Within DFT (r2SCAN), Pt2InSi2 (space group C2/m) is found to have a D(EF) of 0.23 per eV per atom. Within DFT (r2SCAN), monoclinic Y2V4Zn3N3 (space group C2/c) is found to have a D(EF) of 0.37 per eV per atom. Within DFT (r2SCAN), tetragonal La2Au3Zn4Ga (space group P-4m2) is found to have a D(EF) of 0.61 per eV per atom. tetragonal CaNi2SiP (space group P4/nmm) was studied in DFT (r2SCAN), where its D(EF) equals 0.53 per eV per atom. Within DFT (r2SCAN), La5Ru2Au (space group I4/mcm) is found to have a D(EF) of 0.70 per eV per atom. Within DFT (r2SCAN), orthorhombic BaIrP (space group Cmce) is found to have a D(EF) of 0.34 per eV per atom. Within DFT (r2SCAN), LaAgZn2 (space group Cmcm) is found to have a D(EF) of 0.61 per eV per atom. orthorhombic La4NTeSe2 (space group Cmcm) was studied in r²SCAN+rVV10, where its D(EF) equals 0.68 per eV per atom. Within DFT (r2SCAN), tetragonal La2RuCu3Ge4 (space group P-4m2) is found to have a D(EF) of 0.44 per eV per atom. trigonal GaGeSb (space group P-3m1) was studied in r²SCAN+rVV10, where its D(EF) equals 0.054 per eV per atom. monoclinic Ca2MgAu2 (space group C2/m) was studied in DFT (r2SCAN), where its D(EF) equals 0.50 per eV per atom. BaBi3 (space group Pm-3m) was studied in r²SCAN+rVV10, where its D(EF) equals 0.51 per eV per atom. cubic Sc2RuCu (space group Fm-3m) was studied in DFT (r2SCAN), where its D(EF) equals 0.56 per eV per atom. orthorhombic La2GaGe3 (space group Pmm2) was studied in DFT (r2SCAN), where its D(EF) equals 0.51 per eV per atom. V12CrGe3 (space group Pmmm) was studied in DFT (r2SCAN), where its D(EF) equals 0.87 per eV per atom. tetragonal CeMgPd5P2 (space group P4/mmm) was studied in DFT (r2SCAN), where its D(EF) equals 0.24 per eV per atom.